First-principles data

r2SCAN+rVV10 gives Bi3SbSe6 [Pmc21] a theoretical density of 7.16 g/cc, a formation energy with respect to competing phases of 13 meV per atom and a cohesive energy of the solid of 3.05 eV atom⁻¹.

DFT-r2SCAN gives Ba2MgO6Se [#225] a theoretical density of 6.234 g/cc, a nearest-neighbor distance averaged over all atoms of 2.062 Å, an a of 7.963 Å and an average distance from the Se site to its 6 nearest neighbors of 1.834 Å.

DFT-r2SCAN gives rubidium scandium telluride (Rb2Sc9Te12) [#162] a theoretical density of 4.86 g/cc, a formation energy with respect to competing phases of 9 meV per atom, a cohesive energy of the solid of 4.25 eV atom⁻¹ and an electronic density of states at the Fermi level N(EF) of 0.23 per eV per atom.

DFT-r2SCAN predicts that Co89Zr11 amorphous alloy (remark: a learned potential made the glass; some cells are partly ordered) has a mass per unit volume of 8.57 g/cc.

DFT-r2SCAN gives intermetallic MnNi4Be2Ga [#123] a theoretical density of 7.42 g/cc, a formation energy with respect to competing phases of 113 meV per atom, a cohesive energy of the solid of 4.35 eV atom⁻¹ and an electronic density of states at the Fermi level N(EF) of 0.36 per eV per atom.

DFT-r2SCAN gives hafnium vanadium fluoride (HfVF6) [#225] a theoretical density of 4.25 g/cc, a formation energy with respect to competing phases of 0 meV per atom and a cohesive energy of the solid of 5.73 eV atom⁻¹.

r2SCAN+U predicts that PrY15Mo16O48 [Cm] has a theoretical density of 6.31 g/cc and a formation energy with respect to competing phases of 2 meV per atom.

r2SCAN+rVV10 gives a-As38Se62 (remark: a learned potential made the glass) a mass per unit volume of 4.42 g/cc.

r2SCAN+rVV10 predicts that Ni3PdSb3 [R-3m] has a theoretical density of 9.13 g/cc, a cohesive energy of the solid of 4.21 eV atom⁻¹ and an electronic density of states at the Fermi level N(EF) of 0.51 per eV per atom.

r2SCAN+rVV10 predicts that amorphous 69.3HfO2–17La2O3–9.2Al2O3–4.6Lu2O3 (mol%) (remark: a learned potential made the glass) has a density (d) of 7.779 g/cc, a Young's modulus of elasticity of 118.596 GPa, an average coordination number of the cations of 6.204, a mean nearest-neighbour bond distance of 2.205 Å and a formation energy per atom of -3.693 eV atom⁻¹.

DFT-r2SCAN predicts that Zr2CoPtCu2Ga2 [P-4m2] has a theoretical density of 9.720 g/cc, a nearest-neighbor distance averaged over all atoms of 2.666 Å, an a of 4.334 Å, a cell parameter along the c axis of 6.393 Å and an average distance from the Ga site to its 14 nearest neighbors of 2.872 Å.

r2SCAN+U gives copper ruthenium oxide (CuRu3O12) [#161] a theoretical density of 3.12 g/cc and a formation energy with respect to competing phases of 63 meV per atom.